formula & space group & theory & result \\
\hline
Zr$_{4}$C$_{3}$ & C2/m, #12 & r2SCAN & maximum ρλ over the transport axes 56.2 ×10⁻¹⁶ Ω m² \\
SrIn2Ga & P4/nmm & r2SCAN & maximum ρλ over the transport axes 45.2 ×10⁻¹⁶ Ω m² \\
ScHf5Rh6 & Cmmm & r2SCAN & maximum ρλ over the transport axes 8.31 ×10⁻¹⁶ Ω m² \\
La$_{2}$CuIn$_{2}$ & C2/m, #12 & r2SCAN & maximum ρλ over the transport axes 34.7 ×10⁻¹⁶ Ω m² \\
TaNbFe$_{2}$ & P4/mmm, #123 & r2SCAN & maximum ρλ over the transport axes 9.09 ×10⁻¹⁶ Ω m²; transport spin polarization P$_{t}$ 57 % \\
BaIn$_{2}$Ge$_{2}$ & P$\bar{3}$m1, #164 & r2SCAN & maximum ρλ over the transport axes 184 ×10⁻¹⁶ Ω m² \\
Sc$_{2}$Pd$_{4}$CuSn & R$\bar{3}$m, #166 & r2SCAN & maximum ρλ over the transport axes 15.9 ×10⁻¹⁶ Ω m² \\
Ti2CuH2 & I4/mmm & r2SCAN & maximum ρλ over the transport axes 28.7 ×10⁻¹⁶ Ω m² \\
Li$_{4}$Yb(BO$_{3}$)$_{2}$ & Pnnm, #58 & r2SCAN & maximum ρλ over the transport axes 394 ×10⁻¹⁶ Ω m² \\
Sr$_{4}$Pt$_{2}$Ag & Cm, #8 & r2SCAN & maximum ρλ over the transport axes 74.9 ×10⁻¹⁶ Ω m² \\
Ba$_{2}$N & P$\bar{3}$m1, #164 & r²SCAN+rVV10 & maximum ρλ over the transport axes 111 ×10⁻¹⁶ Ω m² \\
Nb$_{2}$Ru$_{3}$Zn$_{2}$ & C2/m, #12 & r2SCAN & maximum ρλ over the transport axes 26.4 ×10⁻¹⁶ Ω m² \\
PdPt$_{2}$Cu & P4/mmm, #123 & r2SCAN & maximum ρλ over the transport axes 7.05 ×10⁻¹⁶ Ω m²; transport spin polarization P$_{t}$ 2 % \\
TiRuSb & Pnma & r2SCAN & maximum ρλ over the transport axes 20.8 ×10⁻¹⁶ Ω m² \\
Fe3Ni6Ga & P21/m & r2SCAN & maximum ρλ over the transport axes 15.7 ×10⁻¹⁶ Ω m²; transport spin polarization P$_{t}$ 80 % \\